formula & theory & avg. Bader vol. (Cu) [Å^3] & avg. Bader vol. (Se) [Å^3] \\
\hline
umangite (Cu3Se2) & r²SCAN & 13.1 & 23.7 \\